First-principles data

formula & space group & method & result \\
\hline
WAl & P-6m2 & PET-OMat-S (machine-learned potential) & volume of the unit cell (2 atoms) 31.37 Å³ \\
CrSi2 & P6422 & DFT (LDA) & unit cell volume (9 atoms) 102.7 Å³ \\